{"compound": "TaNbVW", "space_group": "F-43m", "method": "r2SCAN+D3(BJ)", "theoretical electronic band gap [eV]": 0.00}